DFT results

| Formula | Space group | Functional | Redness a* less yellowness b* |
|---|---|---|---|
| CuAu3Ga4Al4 | P-43m | r2SCAN | 21 |